| Compound | Space group | Case | Functional | Remark | Result |
|---|---|---|---|---|---|
| YPt5Ge | P4/mmm | - | DFT-r2SCAN | - | reflectance (450 nm) 62 %; reflectance (550 nm) 58 %; reflectance (633 nm) 57 %; reflectance (650 nm) 57 % |
| YBO2Se | Cmc21 | - | DFT-r2SCAN | - | powder d 0.87 pm/V; largest d with pump and harmonic polarised alike 1.03 pm/V; Miller ratio 0.034 pm/V |
| Sr2LaPd4Ge4 | Immm | - | DFT-r2SCAN | - | interband ε2 (3 eV) 7.6; interband ε2 (5 eV) 6.9 |
| Sr6Zn2Bi | Immm | - | DFT-r2SCAN | - | energy of formation -0.35 eV per atom |
| Ba3ThZr2O9 | P-3m1 | - | r²SCAN + spin-orbit coupling | - | valence spin splitting 0.00 meV; valence spin splitting coefficient α 0.00 eV Å; conduction spin splitting 0.00 meV; conduction spin splitting coefficient α 0.00 eV Å |
| tetragonal CoGa3(001)/cubic Ir(100) | - | - | r²SCAN+rVV10 | - | work of separation 5.12 J/m²; shortest distance across 2.50 Å; contact potential -1.56 eV |
| (101) VIr3In2 surface | P4/mmm | 5.6 Å thick film | DFT-PBEsol | - | surface energy 1.99 J/m² |
| NiGaSn | F-43m | - | DFT-r2SCAN | - | density 7.95 g/cm³; energy above competing phases 44 meV/atom; cohesive energy 3.82 eV/atom; states at Fermi level 0.31 per eV per atom |
| BN0.923As0.077 | F-43m | random alloy | DFT-HSE06 | - | computed band gap with spin-orbit coupling 3.86 eV |
| MgPtCu2 | I-4m2 | - | DFT-r2SCAN | - | nearest neighbours (Mg–Cu) 2.68 Å; nearest neighbours (Mg–Pt) 2.68 Å; nearest neighbours (Pt–Cu) 2.68 Å |
| PdSeO3 | P21/m | Er on Pd's site, in equilibrium with the phases into which the crystal would decompose | r²SCAN+rVV10 with HSE06 band edges | further charges may be stable | formation energy with Fermi level in mid gap 2.67 eV |
| KNa2NpCl6 | R3 | - | r²SCAN+rVV10 | - | magnetisation 0.17 T |
| CsK2CdCl5 | Immm | - | r²SCAN+rVV10 | - | mean electron mass 0.56 electron masses |
| Sb8Te3 | R-3m | - | vdW-DF-cx | - | density of states within about 0.4 eV of the Fermi level 0.188 states/eV per atom |
| HfZrPtS6 | Cm | - | r²SCAN+rVV10 | doubtful | mean electron mass 1.63 electron masses |
| calcium tungstate (CaWO4) | P2/c | - | DFT-HSE06 | - | computed smallest direct gap 5.303 eV |